Task: estimate the DFT-r2SCAN result for Cr₃Pt (space group #223).
Answer: density ρ 10.45 g/cm^3, cohesive energy 4.18 eV per atom and D(EF) 0.591 per eV per atom